r²SCAN gives Gd5Lu3O12 (space group I212121) a saturation magnetization of 0.27 T.

r²SCAN gives CaCu (space group Pm-3m) (remark: without LO-TO splitting) a highest Γ-point phonon frequency of 164 cm⁻¹.